DFT (r2SCAN) gives an isolated Si solute atom in beta-brass (ZnCu) (remark: it replaces Zn) a dissolution energy at saturation of 0.37 eV and a volume change of -0.8 Å³ per solute atom.
DFT (r2SCAN) gives an isolated Sn solute atom in Zn₃IrCa (space group P4/nmm, #129) (remark: it replaces Zn) a dissolution energy at saturation of 0.79 eV and a volume change of 9.0 Å³ per solute atom.
DFT (r2SCAN) predicts that a dilute La solute in Zr3CuO (space group Cmcm) (remark: it replaces Zr) has a dissolution energy at saturation of 1.63 eV and a volume change of 9.7 Å³ per solute atom.
DFT (r2SCAN) predicts that an isolated Si solute atom in titanium diantimonide (TiSb₂) (space group I4/mcm, #140) (remark: it replaces Sb) has a dissolution energy at saturation of 1.11 eV and a volume change of -8.4 Å³ per solute atom.
DFT (r2SCAN) predicts that an isolated Mn solute atom in W₇Ta (space group P4/mmm, #123) (remark: it replaces Ta) has a dissolution energy at saturation of 0.82 eV, a volume change of -3.9 Å³ per solute atom and an impurity magnetic moment of 3.1 Bohr magnetons.
r2SCAN+rVV10 gives an isolated Al solute atom in platinum ditelluride (PtTe₂) (space group P3̄m1, #164) (remark: it replaces Pt) a dissolution energy at saturation of 0.00 eV and a volume change of 3.7 Å³ per solute atom.
DFT (r2SCAN) predicts that a dilute Si solute in TaN (space group P-62m) (remark: it replaces Ta) has a dissolution energy at saturation of 2.90 eV.
DFT (r2SCAN) predicts that an isolated Au solute atom in Al₉Co₂ (space group P2₁/c, #14) (remark: it replaces Co) has a dissolution energy at saturation of 0.73 eV and a volume change of 11.0 Å³ per solute atom.
DFT (r2SCAN) predicts that an isolated Si solute atom in RuZr₃O (space group Cmcm, #63) (remark: it replaces Ru) has a dissolution energy at saturation of 0.67 eV and a volume change of -0.7 Å³ per solute atom.
DFT (r2SCAN) gives an isolated Sn solute atom in HfNi₂Sb (space group P6₃/mmc, #194) (remark: it replaces Sb) a dissolution energy at saturation of 0.15 eV and a volume change of 0.4 Å³ per solute atom.
DFT (r2SCAN) predicts that an isolated Cu solute atom in Rh₈Ca₃B₆ (space group Fmmm, #69) (remark: it replaces Rh) has a dissolution energy at saturation of 0.77 eV and a volume change of -1.9 Å³ per solute atom.
DFT (r2SCAN) gives an isolated Ru solute atom in fluorite-type nickel disilicide (remark: it replaces Ni) a dissolution energy at saturation of -0.05 eV and a volume change of 3.4 Å³ per solute atom.
DFT (r2SCAN) gives dilute Sr_V in V₈C₇ (space group P4₃32, #212) a dissolution energy at saturation of 6.02 eV and a volume change of 12.7 Å³ per solute atom.
DFT (r2SCAN) gives an isolated Nb solute atom in Ta₉Ni₂S₆ (space group P6̄2m, #189) (remark: it replaces Ta) a dissolution energy at saturation of 0.01 eV and a volume change of 0.4 Å³ per solute atom.
DFT (r2SCAN) predicts that an isolated Cu solute atom in ZnPdPr (space group P6̄2m, #189) (remark: it replaces Pd) has a dissolution energy at saturation of 0.02 eV and a volume change of -2.8 Å³ per solute atom.
DFT (r2SCAN) predicts that an isolated Cr solute atom in C54-titanium disilicide (remark: it replaces Ti) has a dissolution energy at saturation of 0.51 eV, a volume change of -7.0 Å³ per solute atom and an impurity magnetic moment of 1.0 Bohr magnetons.